Simulation summary

## Pb2Cu3O2(NO3)2(SeO3)2 [Cmc2_1, no. 36]
r2SCAN+rVV10 results
44 component of the elastic stiffness tensor in Voigt notation: 24.4 GPa
55 component of the elastic stiffness tensor in Voigt notation: 15.7 GPa
66 component of the elastic stiffness tensor in Voigt notation: 9.1 GPa